CuSe2 (space group Pnnm), (010) surface, ending in Se over Cu
functional: DFT-r2SCAN
vacuum work function: 5.19 eV

Cr4Ga (space group I4/m), (110) surface, 9.0 Å film
functional: DFT-r2SCAN
vacuum work function: 3.94 eV

RhMn$_3$Se$_6$ (space group R3, rhombohedral), (0001) surface plane, terminated by Mn over 3 Se and Mn
functional: DFT-r2SCAN
vacuum work function: 5.71 eV

BiNiO$_4$ (space group I4$_1$md, tetragonal), (110) surface plane, 9.5 Å film
functional: DFT-PBEsol
vacuum work function: 6.33 eV

MnNbGe (space group P-62m, hexagonal), (10-10) surface plane, terminated by MnNbGe over Mn
functional: DFT-r2SCAN
vacuum work function: 4.27 eV

Hf$_4$C$_3$ (space group R-3m, rhombohedral), (11-20) surface plane, 6.5 Å film
functional: DFT-HSE06
vacuum work function: 3.09 eV

Pa$_3$Ge (space group Pm-3m, cubic), (111) surface plane
functional: DFT-r2SCAN
vacuum work function: 3.47 eV

V2Se (space group C2/m), (201) surface, ending in Se over V and V
functional: DFT-r2SCAN
vacuum work function: 4.05 eV

Zr$_2$Sc$_6$O (space group C2/m, monoclinic), (11-2) surface plane
functional: DFT-r2SCAN
vacuum work function: 3.38 eV

LaMg$_2$As$_2$ (space group P-3m1, trigonal), (10-11) surface plane, 10.0 Å film
functional: DFT-PBEsol
vacuum work function: 4.34 eV

Tc$_4$Ti$_2$Sc (space group R-3m, rhombohedral), (11-20) surface plane
functional: DFT-r2SCAN
vacuum work function: 4.34 eV

Er2Pd2In (space group P4/mbm), (100) surface, ending in In over Pd
functional: DFT-r2SCAN
vacuum work function: 4.16 eV

Ga$_2$Sc$_4$O (space group I4/mmm, tetragonal), (100) surface plane, 6.3 Å film
functional: DFT (LDA)
remark: doubtful
vacuum work function: 3.17 eV

In$_2$Ni$_2$Sr, thin (001)-oriented layer, about 10 Å thick (on the ordered crystal's own axes), with Sn for the outermost In
functional: DFT-HSE06
vacuum work function: 4.46 eV

CaScTaIr₂ (space group I-4m2, tetragonal), (100) face, 8.7 Å thick
functional: r2SCAN+rVV10
vacuum work function: 3.56 eV

Heusler Co2TiAl (space group Fm-3m), (100) surface, ending in TiAl over 2 Co
functional: DFT-r2SCAN
vacuum work function: 3.73 eV

Tm₂CoIn₈ (space group P4/mmm, tetragonal), (101) face, spin-unpolarized
functional: DFT-PBEsol
vacuum work function: 3.86 eV

GaAuHf (space group P-6m2, hexagonal), (11-20) surface plane
functional: DFT-r2SCAN
vacuum work function: 4.68 eV

Hf$_3$C$_2$N (space group P-3m1, trigonal), (01-13) surface plane
functional: DFT-r2SCAN
vacuum work function: 3.42 eV

V2CuAl (space group P21/m), (001) surface, ending in CuAl over 2 V
functional: DFT-r2SCAN
vacuum work function: 5.03 eV

ZrYAs (space group I4/mmm, tetragonal), (101) surface plane, terminated by a half-occupied layer of Y over As
functional: DFT-r2SCAN
vacuum work function: 3.48 eV

Hf$_2$N (space group P-3m1, trigonal), (01-12) surface plane
functional: DFT-r2SCAN
vacuum work function: 3.05 eV

ZnBaLi$_4$ (space group Pmma, orthorhombic), (100) surface plane
functional: DFT-r2SCAN
vacuum work function: 2.23 eV

InRuO$_4$, thin (001)-oriented layer, about 8 Å thick (on the ordered crystal's own axes), with Se for the outermost O
functional: DFT-HSE06
vacuum work function: 5.70 eV